Computed values

According to r²SCAN+rVV10, Ag2 O3 P1 in P-31m has a unit-cell volume (12 atoms) of 155.3 Å³.
At the WC level, vanadium indium gallium carbide (V4InGaC2) in P-6m2 shows a unit-cell volume of 98.54 Å³ and a number of atoms in the cell of 8.
According to r²SCAN, Cr3Pd13 intermetallic in Amm2 has a unit cell volume (Z = 2) of 472.3 Å³.
At the r²SCAN level, nickel metavanadate in C2/m (remark: doubtful: it relaxed to a cell whose proportions differ from the given one's by over 8%) shows a volume of the conventional unit cell of 230.9 Å³ and a number of atoms in the cell of 18.
According to r²SCAN+rVV10, AgSn2Bi intermetallic in Cmcm has a unit cell volume (16 atoms) of 407.4 Å³.
According to GGA-PBEsol, titanium vanadium iridium oxide (TiVIr2O8) in Immm has a unit cell volume (24 atoms) of 247.3 Å³.
At the r²SCAN level, potassium lithium manganese sulfide (K2Li3MnS4) in Ibam shows a unit cell volume (Z = 4) of 838.4 Å³.
At the GGA-PBEsol level, Sn2Si3Ge3 in Pm shows a cell volume V of 194.1 Å³ and a number of formula units Z of 1.
At the GGA-PBE level, B2 RhAl in Pm-3m shows a unit cell volume (Z = 1) of 27.04 Å³ and a volume per atom of 13.52 Å³.
According to rVV10, Bi1 O12 P3 Pb3 in Cc has a conventional cell volume of 1153 Å³ and a number of atoms in the cell of 76.
According to r²SCAN+U, CuZnNiO3 in Cmcm has a unit-cell volume of 227.3 Å³ and a number of formula units Z of 4.
According to CHGNet 0.3.0 (machine-learned potential), potassium silver bromide (KAgBr2) in P-3m1 has a cell volume V of 120.6 Å³ and a number of atoms in the cell of 4.
At the rVV10 level, C17H15NO4 in P1 (remark: doubtful: the cell isn't fully relaxed) shows a conventional cell volume (37 atoms) of 342.2 Å³.
At the SevenNet-0 (machine-learned potential) level, lithium yttrium zinc germanide (LiYZn4Ge4) in P4mm shows a cell volume V of 190.0 Å³, a number of formula units Z of 1 and a volume per atom of 19.00 Å³.
According to r²SCAN, scandium(III) telluride in C2/m has a unit-cell volume (Z = 4) of 605.7 Å³ and a volume per atom of 30.28 Å³.
At the LDA level, HfCo2Cu intermetallic in P4/mmm shows a unit-cell volume of 48.52 Å³, a number of formula units Z of 1 and a volume per atom of 12.13 Å³.
At the vdW-DF2 level, europium zinc phosphide (EuZn2P2) in P-3m1 shows a volume of the conventional unit cell (5 atoms) of 109.5 Å³.
According to r²SCAN+U, U2O5 in Cm has a unit cell volume of 736.4 Å³ and a number of atoms in the cell of 56.
At the r²SCAN level, sodium radium osmium oxide (NaRa3Os2O9) in P-3m1 shows a volume of the conventional unit cell of 216.4 Å³ and a number of formula units Z of 1.
According to WC, In2AlSbAs2 in Imm2 has a volume of the unit cell of 346.1 Å³ and a number of formula units Z of 2.
According to rev-vdW-DF2, W2MoSe3STe2 in Cm has a volume of the conventional unit cell of 390.6 Å³ and a number of atoms in the cell of 18.
According to HSE, sodium tellurate in Pbcn has a cell volume V of 365.4 Å³ and a number of formula units Z of 4.
According to r²SCAN, hexagonal potassium bismuthide in P6_3/mmc has a cell volume (8 atoms) of 363.3 Å³.
At the PBE+D3(BJ) level, Nb3 S4 Se4 V1 in P-3m1 shows a unit-cell volume of 228.2 Å³ and a number of atoms in the cell of 12.
According to GGA-PBEsol, Ge1 Si1 Sn1 in Imm2 has a conventional cell volume of 119.3 Å³ and a number of atoms in the cell of 6.
At the MACE-MPA-0 (machine-learned potential) level, BaAg2S2 in P-3m1 shows a cell volume V of 123.9 Å³, a number of atoms in the cell of 5 and a volume per atom of 24.79 Å³.
At the GGA-PBE level, Fe6PtGa in P4/mmm shows a unit cell volume (8 atoms) of 100.9 Å³.
According to r²SCAN, lithium aluminum tantalum oxide (LiAl2TaO6) in R3 has a volume of the unit cell (hexagonal axes, 30 atoms) of 284.7 Å³.
At the r²SCAN level, Cs2PtCl5F in I4mm shows a unit-cell volume of 533.0 Å³, a number of formula units Z of 2 and a volume per atom of 29.61 Å³.
At the PBE+D3(BJ) level, InGa5Te6 in Cm shows a unit cell volume (Z = 2) of 737.5 Å³.
According to r²SCAN, thulium(III) sulfide in P-1 has a unit-cell volume of 363.8 Å³ and a number of formula units Z of 3.
At the r²SCAN level, cubic BAs in F-43m shows a unit cell volume (8 atoms) of 109.4 Å³ and a volume per atom of 13.68 Å³.